Computed values

[DFT (r2SCAN)] SnHg4Se4Te [I-4m2, no. 119] (remark: without LO-TO splitting): highest phonon wavenumber at q = 0 (without LO–TO splitting) = 163 cm⁻¹
[r²SCAN+rVV10] AlTe [Fmm2]: effective electron mass in the a direction = 0.20 m₀, effective electron mass in the b direction = 0.45 m₀, m_e*[001] = 1.5 m₀